DFT results

At the DFT (r2SCAN) level, Sn₂Au₈Pd (No. 71) shows an energy above hull of 76 meV/atom, a cohesive energy of 3.50 eV/atom, a states at Fermi level of 0.34 per eV per atom, an unenhanced Sommerfeld coefficient of 8.8 mJ/(mol K²), a density of 15.21 g/cm³ and a formation energy with spin-orbit coupling of -0.041 eV/atom.
According to r²SCAN+rVV10, Sr3RhBi3 (C2/m) has an energy above hull of 84 meV/atom, a cohesive energy of 3.56 eV/atom, a states at Fermi level of 0.50 per eV per atom, an unenhanced Sommerfeld coefficient of 8.26 mJ/(mol K²), a density of 7.37 g/cm³ and a formation energy with spin-orbit coupling of -0.785 eV/atom.
According to DFT (r2SCAN), Zr5Ge2As2 (Cmce) has an energy above hull of 0.0 meV/atom, a cohesive energy of 5.77 eV/atom, a states at Fermi level of 0.29 per eV per atom, an unenhanced Sommerfeld coefficient of 6.12 mJ/(mol K²) and a density of 7.10 g/cm³.
At the DFT (r2SCAN) level, PtSmGe (No. 59) (remark: 4f levels left out) shows an energy above hull of 0.0 meV/atom, a states at Fermi level of 0.30 per eV per atom, an unenhanced Sommerfeld coefficient of 2.10 mJ/(mol K²), a density of 11.49 g/cm³ and a formation energy with spin-orbit coupling of -1.199 eV/atom.
According to DFT (r2SCAN), MoPd5Ag2 (I4/mmm) has an energy above hull of 31 meV/atom, a cohesive energy of 4.04 eV/atom, a states at Fermi level of 0.60 per eV per atom, an unenhanced Sommerfeld coefficient of 11.28 mJ/(mol K²) and a density of 11.32 g/cm³.
At the DFT (r2SCAN) level, AuYb (No. 221) shows an energy above hull of 22 meV/atom, a cohesive energy of 3.65 eV/atom, a states at Fermi level of 0.98 per eV per atom, an unenhanced Sommerfeld coefficient of 4.64 mJ/(mol K²), a density of 13.6 g/cm³ and a formation energy with spin-orbit coupling of -0.958 eV/atom.
At the DFT (r2SCAN) level, PdTeSe (No. 11) shows an energy above hull of 15 meV/atom, a cohesive energy of 3.28 eV/atom, a states at Fermi level of 0.40 per eV per atom, an unenhanced Sommerfeld coefficient of 2.85 mJ/(mol K²), a density of 7.62 g/cm³ and a formation energy with spin-orbit coupling of -0.311 eV/atom.
At the DFT (r2SCAN) level, Pt₄Mo (No. 87) shows an energy above hull of 0.0 meV/atom, a cohesive energy of 5.95 eV/atom, a states at Fermi level of 0.82 per eV per atom, an unenhanced Sommerfeld coefficient of 9.70 mJ/(mol K²), a density of 19.16 g/cm³ and a formation energy with spin-orbit coupling of -0.266 eV/atom.
At the DFT (r2SCAN) level, Mg₅Si₃ (No. 130) shows an energy above hull of 130 meV/atom, a cohesive energy of 2.88 eV/atom, a states at Fermi level of 0.26 per eV per atom, an unenhanced Sommerfeld coefficient of 4.88 mJ/(mol K²) and a density of 2.21 g/cm³.
At the r²SCAN+rVV10 level, Au₂AgGeSe₄ (No. 23) shows an energy above hull of 96 meV/atom, a cohesive energy of 3.29 eV/atom, a states at Fermi level of 0.69 per eV per atom, an unenhanced Sommerfeld coefficient of 12.88 mJ/(mol K²), a density of 7.81 g/cm³ and a formation energy with spin-orbit coupling of -0.074 eV/atom.
According to DFT (r2SCAN), La3Fe2Si7 (Cmmm) has an energy above hull of 156 meV/atom, a cohesive energy of 4.92 eV/atom, a states at Fermi level of 0.38 per eV per atom, an unenhanced Sommerfeld coefficient of 10.7 mJ/(mol K²) and a density of 5.30 g/cm³.
At the DFT (r2SCAN) level, Bi₂Pd₃Ca (No. 12) shows an energy above hull of 19 meV/atom, a cohesive energy of 3.68 eV/atom, a states at Fermi level of 0.41 per eV per atom, an unenhanced Sommerfeld coefficient of 5.76 mJ/(mol K²), a density of 9.81 g/cm³ and a formation energy with spin-orbit coupling of -0.477 eV/atom.